Computed values

BEEF-vdW predicts that spinel FeCr2S4 has a cell volume V (Z = 8) of 1000 Å³ and a volume per atom of 17.86 Å³.

r²SCAN+rVV10 predicts that Ta6Nb in #148 has a cell volume V (hexagonal axes, Z = 3) of 375.7 Å³ and a volume per atom of 17.89 Å³.

r²SCAN+rVV10 predicts that Sn3ZnO4 in #38 has a cell volume V of 272.9 Å³ and a number of atoms in the cell of 16.

PBE gives In4P2AsSb in #160 a unit cell volume (hexagonal axes, 24 atoms) of 710.5 Å³.

MACE-MPA-0 (machine-learned potential) predicts that TiPt4Al in #216 has a unit cell volume (Z = 4) of 403.6 Å³.

r²SCAN+U+rVV10 predicts that Tl2CaFeCl6 in #14 has a cell volume V of 522.2 Å³ and a number of atoms in the cell of 20.

r²SCAN+rVV10 predicts that GaNH2 in #164 has a unit cell volume (8 atoms) of 84.56 Å³.

vdW-DF2 gives K2CdCl4 in #139 a unit-cell volume of 453.6 Å³ and a number of formula units Z of 2.

r²SCAN gives Ag2ZnGeTe4 in #82 a cell volume V of 487.9 Å³ and a number of formula units Z of 2.

PET-OMAD-S (machine-learned potential) predicts that Pt3Cu4 in #160 has a cell volume V (hexagonal axes) of 276.7 Å³ and a number of atoms in the cell of 21.

PBEsol gives MnP-type PtGe in #62 a unit cell volume of 129.3 Å³, a number of atoms in the cell of 8 and a volume per atom of 16.17 Å³.

r²SCAN predicts that MnCr5S8 in I-4m2 has a unit cell volume (28 atoms) of 509.6 Å³.

HSE06 gives ZnSc2ZrN4 in I-4 a conventional cell volume (Z = 2) of 225.3 Å³.

PBEsol predicts that Ga3Al2N3As2 in #8 has a volume of the conventional unit cell of 296.3 Å³ and a number of atoms in the cell of 20.

MACE-MPA-0 (machine-learned potential) predicts that Cs5RbO2Br2 in I4/mmm has a unit-cell volume of 780.8 Å³ and a number of formula units Z of 2.

r²SCAN predicts that Hf3NbC2N2 in R-3m has a unit cell volume (hexagonal axes) of 282.2 Å³ and a number of formula units Z of 3.

r²SCAN predicts that Mn3Co4Al in I4/mmm has a conventional cell volume of 182.2 Å³, a number of formula units Z of 2 and a volume per atom of 11.39 Å³.

MACE-MPA-0 (machine-learned potential) predicts that BaAu2Sn2 in #139 has a cell volume (Z = 2) of 274.5 Å³.

LDA gives MgZn2SSe2 in #164 a unit cell volume (6 atoms) of 104.9 Å³ and a volume per atom of 17.48 Å³.

r²SCAN predicts that delafossite YCuO2 in #166 has a volume of the unit cell (hexagonal axes) of 184.2 Å³ and a number of formula units Z of 3.

HSE06 predicts that MgYCu in P-62m has a unit-cell volume of 195.7 Å³, a number of atoms in the cell of 9 and a volume per atom of 21.74 Å³.

r²SCAN gives WMoSi in #160 a cell volume V (hexagonal axes) of 134.5 Å³ and a number of formula units Z of 3.

r²SCAN gives In4V2O7 in #164 a conventional cell volume of 226.0 Å³ and a number of atoms in the cell of 13.

r²SCAN gives ζ′-Au5Sn (remark: doubtful: the k-mesh, or the interpolation on it, may be too coarse) a cell volume (hexagonal axes) of 331.7 Å³ and a number of atoms in the cell of 18.

PBEsol predicts that Sc2In2Ga3N7 in #160 has a volume of the conventional unit cell (hexagonal axes, Z = 3) of 453.7 Å³.

PBE gives TiSi2-type TiGe2 a cell volume of 392.3 Å³ and a number of atoms in the cell of 24.

rSCAN predicts that Ca2AuB in #160 has a unit cell volume (hexagonal axes) of 307.5 Å³ and a number of formula units Z of 3.

PBE+U predicts that GdFe2SiC in Cmcm has a unit-cell volume (Z = 4) of 268.4 Å³.

GFN1-xTB (tight binding) predicts that In6P4SbAs in #8 has a volume of the unit cell (24 atoms) of 667.8 Å³.

r²SCAN+rVV10 predicts that CsCeSnS4 in #11 has a unit cell volume of 420.8 Å³ and a number of formula units Z of 2.

rev-vdW-DF2 gives WMo3S2Se6 in #187 a unit-cell volume of 237.9 Å³ and a number of atoms in the cell of 12.

HISS gives NbV2 in I41/amd a cell volume (Z = 4) of 176.5 Å³.